Simulation summary

HSE06 gives orthorhombic Ba3TaAs3O (space group Pnma) a theoretical smallest valence-to-conduction band separation at the same k-point of 1.68 eV.
optB88-vdW gives InAl3SbAs3 (space group Pm) (on the lattice of InGa3SbAs3) a theoretical min. direct gap of 0.631 eV.